With r2SCAN, we obtain for Zr2IrGe2 (C2/m) a reflectivity for light of wavelength 450 nm of 49 %, a reflectivity for light of wavelength 550 nm of 51 %, a reflectivity for light of wavelength 633 nm of 51 % and a reflectivity for light of wavelength 650 nm of 51 %.
Calculations on Sc2MnCo2 (Immm) with r2SCAN yield a reflectivity for light of wavelength 450 nm of 54 %, a reflectivity for light of wavelength 550 nm of 56 %, a reflectivity for light of wavelength 633 nm of 54 % and a reflectivity for light of wavelength 650 nm of 54 %.